{"formula": "Mn4S3Se", "sg": "Cm", "xc": "DFT-r2SCAN", "remark": "not the ground state", "mean bond length between the Mn site and its 4 nearest neighbours [Å]": 2.475}